Computed values

## bcc tantalum metal, +1% [001] uniaxial strain
AM05 results
resistivity times mean free path, ρλ (in the basal plane): 4.209 10⁻¹⁶ Ω m²
resistivity times mean free path, ρλ (along c): 4.353 10⁻¹⁶ Ω m²

## CaF2-type nickel disilicide, ε_biax = +2.4% in the (111) plane
PBEsol results
resistivity times mean free path, ρλ (in the basal plane): 11.23 10⁻¹⁶ Ω m²
resistivity times mean free path, ρλ (along c): 14.07 10⁻¹⁶ Ω m²
energy relative to the unstrained cell: 12.17 meV/atom
mean in-plane stress, positive in tension: 6.207 GPa

## NiCo2Sn2 (space group P3m1)
PBEsol results
resistivity times mean free path, ρλ (in the basal plane): 9.735 10⁻¹⁶ Ω m²
resistivity times mean free path, ρλ (along c): 21.30 10⁻¹⁶ Ω m²
Poisson's ratio (Hill average): 0.314
longitudinal speed of sound in a polycrystal: 5.191 km/s
transverse speed of sound in a polycrystal: 2.704 km/s
elastic Debye temperature: 365.7 K

## HfRhPt (space group P63/mmc)
PBEsol results
resistivity times mean free path, ρλ (in the basal plane): 18.95 10⁻¹⁶ Ω m²
resistivity times mean free path, ρλ (along c): 10.29 10⁻¹⁶ Ω m²
Poisson's ratio (Hill average): 0.386
longitudinal speed of sound in a polycrystal: 4.269 km/s
transverse speed of sound in a polycrystal: 1.837 km/s
elastic Debye temperature: 245.1 K

## IrAu3 (space group I4/mmm), on the lattice of IrPt3
SOGGA results
resistivity times mean free path, ρλ (in the basal plane): 7.681 10⁻¹⁶ Ω m²
resistivity times mean free path, ρλ (along c): 9.715 10⁻¹⁶ Ω m²

## Ag (space group Fm-3m), +1.6% uniaxial strain along [111]
r²SCAN results
resistivity times mean free path, ρλ (in the basal plane): 8.489 10⁻¹⁶ Ω m²
resistivity times mean free path, ρλ (along c): 8.673 10⁻¹⁶ Ω m²
energy relative to the unstrained cell: 1.485 meV/atom
uniaxial stress, positive in tension: 1.980 GPa

## CuMoNb2 (space group P4/mmm, #123)
PBEsol results
resistivity times mean free path, ρλ (in the basal plane): 9.047 10⁻¹⁶ Ω m²
resistivity times mean free path, ρλ (along c): 7.187 10⁻¹⁶ Ω m²

## GaAu2Zr (space group I4/mmm, #139)
r²SCAN results
resistivity times mean free path, ρλ (in the basal plane): 14.55 10⁻¹⁶ Ω m²
resistivity times mean free path, ρλ (along c): 8.891 10⁻¹⁶ Ω m²